Computed values

Q: What does r2SCAN give for MgCuP (space group P$\bar{6}$2m)?
A: The elastic modulus c$_{11}$ is 189 GPa, the elastic modulus c$_{12}$ is 62.9 GPa, the elastic modulus c$_{13}$ is 52.8 GPa, the elastic modulus c$_{33}$ is 203 GPa and the elastic modulus c$_{44}$ is 39.4 GPa.

Q: What does r2SCAN give for full-Heusler Fe2NbAl (space group Fm-3m)?
A: The cell volume per atom is 12.7 Å^3/atom.

Q: What does r²SCAN+U+rVV10 give for Mn$_{2}$Ti$_{2}$O$_{5}$Br$_{2}$ (space group I4/mmm)?
A: The CBM effective mass is 1.00 m₀.

Task: estimate the r²SCAN+U result for CsLiNpCl$_{6}$ (space group P$\bar{3}$1c).
Answer: distance to the convex hull 11 meV/atom and density 3.15 g cm⁻³

Task: estimate the AM05 result for LaHgPb (space group P6$_{3}$mc).
Answer: cell volume per atom 28.0 Å^3/atom

Q: What does r²SCAN+U+rVV10 shifted to the HSE06 gap give for Ti$_{3}$SeCl$_{7}$ (space group P3)?
A: The computed absorption edge offset above E$_{g}$ is 0.07 eV, the energy at which direct absorption first reaches 10 per micrometre is 2.54 eV, the α at 589 nm (direct transitions only) is 0.00 per μm and the ideal solar cell efficiency for a 0.5 μm thick absorber with direct absorption only is 11.5 %.

Q: What does PBEsol give for rock-salt LaSe (space group Fm-3m) (remark: without LO-TO splitting)?
A: The highest optical phonon frequency at Γ is 188 1/cm.

Q: What does r²SCAN+rVV10 give for Ba$_{6}$SbSe$_{2}$I$_{3}$ (space group C2/m)?
A: The avg. Bader vol. (Ba) is 30.6 Å3, the avg. Bader vol. (Sb) is 56.5 Å3, the avg. Bader vol. (Se) is 43.7 Å3 and the avg. Bader vol. (I) is 52.9 Å3.

Q: What does r2SCAN give for (NH$_{4}$)$_{2}$NaRh(NO$_{2}$)$_{6}$ (space group Fm$\bar{3}$)?
A: The electric field gradient V$_{zz}$ at Na is 0.00 ×10²¹ V/m², the electric field gradient V$_{zz}$ at Rh is 0.00 ×10²¹ V/m², the electric field gradient V$_{zz}$ at H is 3.28 ×10²¹ V/m², the EFG asymmetry (H) is 0.00, the H quadrupolar coupling constant C$_{Q}$ (absolute value) is 0.226 MHz and the maximum hydrogen nuclear quadrupole resonance (NQR) frequency is 0.170 MHz.

Task: estimate the r2SCAN result for ordered AlP$_{0.6}$Sb$_{0.4}$ (space group R3m).
Answer: directionally averaged hole effective mass (harmonic mean) 0.267 m₀

Task: estimate the Boltzmann equation in r²SCAN+rVV10 result for HgIn$_{4}$P$_{4}$S (space group R3m).
Answer: relative coherence contribution to the lattice thermal conductivity at 300 K (BTE, r2SCAN) 1.34 %, ratio of maximum to minimum directional lattice thermal conductivity at 300 K from the Boltzmann transport equation with the r2SCAN functional 4.38, lattice contribution to the thermal conductivity along the least conducting axis at 300 K, calculated by solving the BTE with the r²SCAN functional 1.47 W/mK, mean relative phonon linewidth at 300 K (BTE, r2SCAN) 2.07 % and mean phonon thermal conductivity κ$_{ph}$ at 300 K calculated using r2SCAN with van der Waals corrections 4.8 W/mK

Task: estimate the r2SCAN result for Mn$_{2}$FeGe$_{3}$ (space group Cmmm).
Answer: (ρλ)_max (worst transport axis) 38.5 ×10⁻¹⁶ Ω m² and spin polarization P of the electric current 54 %

Task: estimate the r2SCAN result for NbNiSi (space group Pnma).
Answer: per cent change in a-axis length for a unit-cell volume change of 1 per cent 0.35, Δb/b (%) per 1% ΔV/V 0.31 and percentage lattice strain Δc/c at 1% volume dilatation 0.34

Q: What does r²SCAN+rVV10 give for Pm-3m BaZrO3(100) on I4/mmm WSi2(101) (remark: an idealized interface; this method failed its lab check)?
A: The inverse interfacial capacitance density at fixed ionic positions is -0.2 m²/F and the interface contribution to EOT (frozen ions) is -0.1 angstrom.

Task: estimate the HSE06 result for Hg$_{2}$VF$_{8}$ (space group C2/m).
Answer: maximum magnitude of the atomic-sphere moment μ(V) 0.76 μ_B

Q: What does r2SCAN give for ordered NbGe$_{0.5}$Si$_{0.5}$Sb(100) surface (space group P$\bar{4}$m2) (terminated by NbSiSb over NbGeSb)?
A: The workfunction is 4.36 eV.

Q: What does r2SCAN give for SrHgCd$_{2}$GeS$_{6}$(100) surface (space group Cc)?
A: The surface energy is 0.34 J/m².

Task: estimate the r2SCAN result for melt-quenched amorphous In$_{2}$O$_{3}$–WO$_{3}$–SiO$_{2}$ (65.3 mol% In$_{2}$O$_{3}$, 21.5 mol% WO$_{3}$, 13.2 mol% SiO$_{2}$) (remark: a learned potential made the glass).
Answer: dielectric constant κ (static) 13.8

Task: estimate the r²SCAN+U result for MgFeGeO$_{4}$ (space group Imma) (at a temperature of 300 K).
Answer: κ$_{L}$ along a in a single 100 nm grain 10 W/mK, b-axis κ$_{ph}$ within one 100 nm crystallite 12 W/mK and intragranular κ$_{lat}$ along the c axis (grain size 100 nm) 9.9 W/mK

Q: What does r2SCAN give for LaCrZr$_{2}$N$_{4}$ (space group Cmcm)?
A: The K$_{0}$ is 196 GPa.

Task: estimate the HSE06 with spin–orbit coupling result for GaAs$_{1-x}$P$_{x}$ (x = 0.875)/GaAs$_{1-x}$P$_{x}$ (x = 0.25), strained to GaP (110).
Answer: E$_{c}$(GaAs$_{0.75}$P$_{0.25}$) - E$_{c}$(GaAs$_{0.125}$P$_{0.875}$) -0.215 eV, E$_{v}$(GaAs$_{0.125}$P$_{0.875}$) - E$_{v}$(GaAs$_{0.75}$P$_{0.25}$) -0.495 eV, computed bandgap of GaAs$_{0.125}$P$_{0.875}$ 2.09 eV and computed bandgap of GaAs$_{0.75}$P$_{0.25}$ 1.38 eV

Task: estimate the r2SCAN result for Ag3InF6 (space group P21/c).
Answer: distance to the convex hull 13 meV/atom, cohesive energy 3.45 eV/atom and density 6.20 g cm⁻³

Q: What does MACE-MPA-0+D3(BJ) (machine-learned potential) give for C2H6Cl5SeTa (space group Cmc21) (+1.12% shear strain between [001] and [100])?
A: The energy relative to the unstrained structure is -0.002 meV/atom and the shear stress is -0.014 GPa.

Q: What does LDA give for Na3Mn2SbO6 (space group C2/m)?
A: The maximum local spin moment is 4.715 μ_B.